Computed values

HoAs [Fm-3m] by PBEsol, quasi-harmonic to first order → linear thermal expansivity α averaged from 300 K to 1000 K using the PBEsol functional 10.0 ×10⁻⁶ K⁻¹, orientationally averaged linear TEC α at T = 300 K (GGA-PBEsol) 9.8 ×10⁻⁶ K⁻¹, GGA-PBEsol mean Grüneisen coefficient at 300 K 1.44, PBEsol thermal pressure coefficient at 300 K 2.47 MPa/K